Simulation summary

crystal & symmetry & method & remark & result \\
\hline
Ce$_2$SnAt$_2$ & R-3m & r²SCAN+rVV10 & - & density 6.71 g/cm³; formation energy with spin-orbit coupling -1.003 eV/atom \\
beta-NaCaAlF$_6$ & - & r2SCAN & - & density 2.92 g/cm³; energy above competing phases -1 meV/atom; cohesive energy 5.16 eV/atom \\
BaSr$_4$Ni & C2/c & r2SCAN & - & density 3.14 g/cm³; energy above competing phases 55 meV/atom; cohesive energy 2.28 eV/atom; states at Fermi level 0.80 per eV per atom \\
Ba$_4$Mn$_6$BiSbAs$_6$ & P4mm & r2SCAN & - & density 6.01 g/cm³; energy above competing phases 30 meV/atom; cohesive energy 3.69 eV/atom; states at Fermi level 0.15 per eV per atom \\
amorphous W–B alloy (63 at.% W and 37 at.% B) & - & r2SCAN & a learned potential made the glass & density 16.0 g/cm³ \\
a-HfTaAlO$_x$ (Hf:Ta:Al = 79:11:10) & - & r²SCAN+rVV10 & a learned potential made the glass & density 8.944 g/cm³; Young's modulus 151.610 GPa; mean coordination of the cations 6.303; mean bond length 2.079 Å; formation energy -3.591 eV/atom \\
Sr$_2$MnGe$_3$(PO$_4$)$_6$ & P1 & r²SCANh & - & density 3.92 g/cm³; energy above competing phases 30 meV/atom \\
AgLaPt & P4/nmm & r2SCAN & - & density 10.75 g/cm³; mean distance to the nearest neighbour 2.961 Å; lattice constant a 4.150 Å; lattice constant c 7.924 Å; mean distance from the Ag site to its 8 nearest neighbours 2.954 Å \\